Computed values

C15 ZrCo2; DFT-r2SCAN; vibrational free energy (50 K) 34 meV/atom; vibrational free energy (100 K) 31 meV/atom; vibrational free energy (200 K) 14 meV/atom; vibrational free energy (298 K) -13 meV/atom; vibrational free energy (600 K) -139 meV/atom; vibrational free energy (1000 K) -365 meV/atom
monoclinic NaC2O2 (P21/c); DFT-r2SCAN; vibrational free energy (50 K) 109 meV/atom; vibrational free energy (100 K) 107 meV/atom; vibrational free energy (200 K) 98 meV/atom; vibrational free energy (298 K) 83 meV/atom; vibrational free energy (600 K) 6 meV/atom; vibrational free energy (1000 K) -143 meV/atom
monoclinic Ba2La(CO3)3F (P21/m); DFT-r2SCAN; vibrational free energy (50 K) 92 meV/atom; vibrational free energy (100 K) 90 meV/atom; vibrational free energy (200 K) 79 meV/atom; vibrational free energy (298 K) 60 meV/atom; vibrational free energy (600 K) -29 meV/atom; vibrational free energy (1000 K) -197 meV/atom
orthorhombic cesium octahydrotriborate (Cmcm); DFT-r2SCAN; vibrational free energy (50 K) 193 meV/atom; vibrational free energy (100 K) 191 meV/atom; vibrational free energy (200 K) 183 meV/atom; vibrational free energy (298 K) 171 meV/atom; vibrational free energy (600 K) 114 meV/atom; vibrational free energy (1000 K) 0.0 meV/atom
MgRu2O6 (P321); DFT-r2SCAN; vibrational free energy (50 K) 75 meV/atom; vibrational free energy (100 K) 74 meV/atom; vibrational free energy (200 K) 69 meV/atom; vibrational free energy (298 K) 57 meV/atom; vibrational free energy (600 K) -14 meV/atom; vibrational free energy (1000 K) -162 meV/atom
half-Heusler MnPtSn (F-43m); DFT-r2SCAN; vibrational free energy (50 K) 24 meV/atom; vibrational free energy (100 K) 19 meV/atom; vibrational free energy (200 K) -4 meV/atom; vibrational free energy (298 K) -39 meV/atom; vibrational free energy (600 K) -189 meV/atom; vibrational free energy (1000 K) -447 meV/atom
PdBi2 (I4/mmm); r²SCAN+rVV10; vibrational free energy (50 K) 10 meV/atom; vibrational free energy (100 K) -1 meV/atom; vibrational free energy (200 K) -39 meV/atom; vibrational free energy (298 K) -89 meV/atom; vibrational free energy (600 K) -289 meV/atom; vibrational free energy (1000 K) -614 meV/atom
cubic BaSrMgTeO6 (F-43m); DFT-r2SCAN; vibrational free energy (50 K) 61 meV/atom; vibrational free energy (100 K) 59 meV/atom; vibrational free energy (200 K) 48 meV/atom; vibrational free energy (298 K) 29 meV/atom; vibrational free energy (600 K) -65 meV/atom; vibrational free energy (1000 K) -247 meV/atom